Computed values

[r2SCAN] Y5Sc4 in I4/mmm: states at the Fermi level = 1.18 per eV per atom
[r²SCAN+U] NbCrPbO₆ in #163: magnetic moment = 0.00 μB/atom
[r²SCAN+rVV10 with HSE06 band edges] orthorhombic AlInN₂ (010) [wurtzite (10-10)] on top of tetragonal SrWO₄ (101): valence offset (film less substrate) = 2.17 eV, conduction offset (film less substrate) = -1.26 eV
[r2SCAN] Pm₂PrK₃O₆ in #12: electron mass (at 10° from [101]) = 0.70 m_e, electron mass (across that direction) = 0.71 m_e
[r²SCAN+U] 2H-CoAgO₂ in #194: energy above hull = 0.0 meV/atom, density = 7.57 g/cm³
[r²SCAN+rVV10] AcCa₂NaS₄ in #10: field gradient Vzz (Na) = -0.145 ×10²¹ V/m², field gradient's asymmetry (Na) = 0.74, quadrupole coupling size (Na) = 0.365 MHz, highest NQR line (Na) = 0.198 MHz, field gradient Vzz (Ac) = -13.7 ×10²¹ V/m², field gradient's asymmetry (Ac) = 0.21
[r2SCAN] Y3IrGa3 in C2/m, (010) surface, ending in Y3IrGa3 over Y3IrGa3: tensile surface stress averaged over directions = 0.2 N/m
[r2SCAN] Y4HfZn5 in P4/mmm: shear modulus = 40.8 GPa, Young's modulus = 103 GPa, Poisson ratio = 0.27, density = 6.64 g/cm³, hydrostatic bulk modulus = 73.9 GPa, universal anisotropy index = 0.77